Compound	Symmetry	Method	n<sub>∞</sub>	Optical permittivity ε<sub>opt</sub>	Optical constant n at 589 nm	Long-wavelength Δn	Δn(589 nm)	Abbe coefficient
Al1 Cr1 F6 Rb1	Imma, no. 74	r²SCAN+U shifted to the HSE06 gap	1.42	2.01	1.43	0.019	0.021	88